## A-type lanthana, (V_La–V_O) defect complex
HSE results
remark: the host may rearrange around v_La–v_O(+2); a lower state of v_La–v_O(+2) may be missing; the host may rearrange around v_La(0)
binding energy (positive if they attract) (Fermi level at the host's own trapped hole's level): 0.92 eV

## β-silicon nitride (P63/m), (O_N–V_N) defect complex
PBE0 results
remark: the host may rearrange around O_N(0)
binding energy (positive if they attract) (O_N(0) + v_N(-1) → O_N–v_N(-1)): 1.54 eV

## ferroelectric orthorhombic hafnia, (Sr_Hf–Ta_Hf) defect complex
PBE0 results
remark: the host may rearrange around Sr_Hf–Ta_Hf(+2); the host may rearrange around Sr_Hf(+1)
binding energy (positive if they attract) (Sr_Hf(+1) + Ta_Hf(+1) → Sr_Hf–Ta_Hf(+2)): 0.13 eV

## α-Al2O3 (R-3c), C on Al's site next to Zr on Al's site
HSE results
remark: C_Al–Zr_Al(0) has rearranged away from the named sites
binding energy (positive if they attract) (C_Al(-1) + Zr_Al(+1) → C_Al–Zr_Al(0)): 2.03 eV

## wurtzite AlN (P63mc), Si on Al's site next to Zr on Al's site
PBE0 results
binding energy (positive if they attract) (Si_Al(+1) + Zr_Al(+1) → Si_Al–Zr_Al(+2)): -0.48 eV
binding energy (positive if they attract) (Si_Al(+1) + Zr_Al(0) → Si_Al–Zr_Al(+1)): 0.21 eV
binding energy (positive if they attract) (Si_Al(+1) + Zr_Al(-1) → Si_Al–Zr_Al(0)): 0.74 eV

## silicon, (B_Si–Mn_i) defect complex
HSE results
binding energy (positive if they attract) (B_Si(-1) + Mn_i(+2) → B_Si–Mn_i(+1)): 0.99 eV
binding energy (positive if they attract) (B_Si(-1) + Mn_i(+1) → B_Si–Mn_i(0)): 0.61 eV

## rutile GeO2 (P42/mnm), As on Ge's site next to a vacancy of Ge
HSE results
remark: As_Ge–v_Ge can rearrange into a lower defect; v_Ge(-4) may not be converged; v_Ge can rearrange into a lower defect
binding energy (positive if they attract) (As_Ge(+1) + v_Ge(-4) → As_Ge–v_Ge(-3)): 1.88 eV

## gallium arsenide, (N_As–V_Ga) defect complex
HSE results
remark: v_Ga can rearrange into a lower defect
binding energy (positive if they attract) (Fermi level at the valence band's top): 0.17 eV
binding energy (positive if they attract) (Fermi level at mid-gap): 0.48 eV
binding energy (positive if they attract) (Fermi level at the conduction band's bottom): 0.50 eV
binding energy (positive if they attract) (between neutral defects): 0.17 eV

## beta-gallium(III) oxide (C2/m), (Ti_Ga–H_i) defect complex
HSE results
binding energy (positive if they attract) (Ti_Ga(+1) + H_i(+1) → Ti_Ga–H_i(+2)): -0.37 eV
binding energy (positive if they attract) (Ti_Ga(0) + H_i(+1) → Ti_Ga–H_i(+1)): 0.02 eV

## monoclinic ZrO2 (P21/c), La on Zr's site next to N on O's site
PBE0 results
remark: the host may rearrange around La_Zr–N_O(+5); La_Zr–N_O(+5) may not be converged
binding energy (positive if they attract) (La_Zr(0) + N_O(+5) → La_Zr–N_O(+5)): 1.44 eV

## cubic boron arsenide (F-43m), (Be_B–V_As) defect complex
r²SCAN results
remark: Be_B–v_As can rearrange into a lower defect; v_As(+1) can rearrange into a lower defect
binding energy (positive if they attract) (Be_B(-1) + v_As(+1) → Be_B–v_As(0)): 1.35 eV

## HZO (Pc), (Al_Zr–Ta_Hf) defect complex, an ordered alloy
HSE results
binding energy (positive if they attract) (Al_Zr(0) + Ta_Hf(+1) → Al_Zr–Ta_Hf(+1)): 0.21 eV
binding energy (positive if they attract) (Al_Zr(-1) + Ta_Hf(+1) → Al_Zr–Ta_Hf(0)): 0.34 eV
binding energy (positive if they attract) (Al_Zr(-1) + Ta_Hf(0) → Al_Zr–Ta_Hf(-1)): 0.07 eV
binding energy (positive if they attract) (Al_Zr(-1) + Ta_Hf(-1) → Al_Zr–Ta_Hf(-2)): -0.01 eV